Crystal; Space group; Theory; Result
AlIn4NSb4; R3m, #160; DFT-r2SCAN; "cell volume V (hexagonal axes) 897.3 Å³; number of formula units Z 3"
ordered InAs0.2P0.6Sb0.2; P1, #1; GFN1-xTB (tight binding); "unit cell volume 280.8 Å³; number of atoms in the cell 10"
Co2Si-type GeNi2; -; DFT-PBE; unit-cell volume (Z = 4) 143.8 Å³
GeSn; P3m1, #156; DFT-PBEsol; "unit cell volume 229.1 Å³; number of formula units Z 4"
TiMo4Ga2; Pm; DFT-r2SCAN; unit-cell volume (70 atoms) 1059 Å³
N2NaTa; R-3m, #166; DFT-PBEsol; volume of the unit cell (hexagonal axes, 12 atoms) 141.2 Å³
MgPb2S3; P-3m1; DFT-r2SCAN; "volume of the conventional unit cell 141.5 Å³; number of formula units Z 1"
Mg3Nb2; R-3m, #166; r2SCAN+SOC; "conventional cell volume (hexagonal axes) 297.2 Å³; number of atoms in the cell 15"